DFT results

compound  symmetry  method  formation energy [eV atom⁻¹]
Li2CaGd4Mg4Si4O16F8  I4122  HSE06  -3.34